Calculated properties

| Compound | Space group | Functional | Result |
|---|---|---|---|
| Au1 Ba1 Ga2 Ge1 | I4mm, no. 107 | DFT (r2SCAN) | energy above the convex hull 0.0 meV atom⁻¹; cohesive energy of the solid 3.59 eV atom⁻¹; DOS at the Fermi level 0.33 per eV per atom; γ<sub>band</sub> 3.95 mJ/(mol K²); density 8.00 g/cm^3; DFT+SOC formation energy -0.594 eV atom⁻¹ |
| Cr1 Sb5 Ti10 | I422, no. 97 | DFT (r2SCAN) | energy above the convex hull 18 meV atom⁻¹; cohesive energy of the solid 4.44 eV atom⁻¹; DOS at the Fermi level 0.78 per eV per atom; γ<sub>band</sub> 29.4 mJ/(mol K²); density 6.51 g/cm^3; DFT+SOC formation energy -0.497 eV atom⁻¹ |
| Fe2 Pd1 | Fd-3m, no. 227 | DFT (r2SCAN) | energy above the convex hull 73 meV atom⁻¹; cohesive energy of the solid 4.49 eV atom⁻¹; DOS at the Fermi level 0.48 per eV per atom; γ<sub>band</sub> 3.39 mJ/(mol K²); density 9.25 g/cm^3 |
| Al2 Au1 Pd4 Y1 | I4/mmm, no. 139 | DFT (r2SCAN) | energy above the convex hull 0.0 meV atom⁻¹; cohesive energy of the solid 4.81 eV atom⁻¹; DOS at the Fermi level 0.21 per eV per atom; γ<sub>band</sub> 4.00 mJ/(mol K²); density 9.89 g/cm^3; DFT+SOC formation energy -0.923 eV atom⁻¹ |
| In2 Sc1 Zr1 | Pmmm, no. 47 | DFT (r2SCAN) | energy above the convex hull 11 meV atom⁻¹; cohesive energy of the solid 4.11 eV atom⁻¹; DOS at the Fermi level 0.51 per eV per atom; γ<sub>band</sub> 4.80 mJ/(mol K²); density 6.87 g/cm^3 |
| VNi15Si4 | P4/mmm | DFT (r2SCAN) | energy above the convex hull 3 meV atom⁻¹; cohesive energy of the solid 5.05 eV atom⁻¹; DOS at the Fermi level 0.28 per eV per atom; γ<sub>band</sub> 13.0 mJ/(mol K²); density 8.26 g/cm^3 |
| Ir5 La8 Rh1 | I-4, no. 82 | DFT (r2SCAN) | energy above the convex hull 3 meV atom⁻¹; cohesive energy of the solid 5.94 eV atom⁻¹; DOS at the Fermi level 0.65 per eV per atom; γ<sub>band</sub> 21.4 mJ/(mol K²); density 9.94 g/cm^3; DFT+SOC formation energy -0.722 eV atom⁻¹ |
| Cr6 V2 W1 | R-3, no. 148 | DFT (r2SCAN) | energy above the convex hull 100 meV atom⁻¹; cohesive energy of the solid 4.17 eV atom⁻¹; DOS at the Fermi level 0.75 per eV per atom; γ<sub>band</sub> 15.84 mJ/(mol K²); density 8.37 g/cm^3; DFT+SOC formation energy 0.084 eV atom⁻¹ |
| N1 Nb1 Ti4 | C2/c, no. 15 | DFT (r2SCAN) | energy above the convex hull 60 meV atom⁻¹; cohesive energy of the solid 5.66 eV atom⁻¹; DOS at the Fermi level 0.74 per eV per atom; γ<sub>band</sub> 10.44 mJ/(mol K²); density 5.42 g/cm^3 |
| C3 Hf2 Nb2 | C2/m, no. 12 | DFT (r2SCAN) | energy above the convex hull 20 meV atom⁻¹; cohesive energy of the solid 7.77 eV atom⁻¹; DOS at the Fermi level 0.30 per eV per atom; γ<sub>band</sub> 4.97 mJ/(mol K²); density 10.23 g/cm^3; DFT+SOC formation energy -0.855 eV atom⁻¹ |
| Al2 Pt3 Ti1 | P-3m1, no. 164 | DFT (r2SCAN) | energy above the convex hull 80 meV atom⁻¹; cohesive energy of the solid 5.81 eV atom⁻¹; DOS at the Fermi level 0.52 per eV per atom; γ<sub>band</sub> 7.32 mJ/(mol K²); density 12.66 g/cm^3; DFT+SOC formation energy -0.972 eV atom⁻¹ |
| LiAmSe2 | R-3m | DFT (r2SCAN) | energy above the convex hull 14 meV atom⁻¹; cohesive energy of the solid 3.91 eV atom⁻¹; DOS at the Fermi level 0.64 per eV per atom; γ<sub>band</sub> 6.08 mJ/(mol K²); density 7.00 g/cm^3; DFT+SOC formation energy -1.714 eV atom⁻¹ |
| Cu2 P1 Si1 Sr1 | I4mm, no. 107 | DFT (r2SCAN) | energy above the convex hull 69 meV atom⁻¹; cohesive energy of the solid 4.08 eV atom⁻¹; DOS at the Fermi level 0.22 per eV per atom; γ<sub>band</sub> 2.65 mJ/(mol K²); density 5.39 g/cm^3 |
| Ge2 Sn1 Sr2 | Cmmm, no. 65 | DFT (r2SCAN) | energy above the convex hull 36 meV atom⁻¹; cohesive energy of the solid 3.55 eV atom⁻¹; DOS at the Fermi level 0.29 per eV per atom; γ<sub>band</sub> 3.45 mJ/(mol K²); density 5.17 g/cm^3; DFT+SOC formation energy -0.627 eV atom⁻¹ |
| IrPd2Al2 | Cmmm | DFT (r2SCAN) | energy above the convex hull 60 meV atom⁻¹; cohesive energy of the solid 5.35 eV atom⁻¹; DOS at the Fermi level 0.16 per eV per atom; γ<sub>band</sub> 1.90 mJ/(mol K²); density 10.55 g/cm^3; DFT+SOC formation energy -0.838 eV atom⁻¹ |
| Ga4 Pd3 Sr2 Zn1 | P-4m2, no. 115 | DFT (r2SCAN) | energy above the convex hull 30 meV atom⁻¹; cohesive energy of the solid 3.53 eV atom⁻¹; DOS at the Fermi level 0.45 per eV per atom; γ<sub>band</sub> 10.7 mJ/(mol K²); density 6.95 g/cm^3 |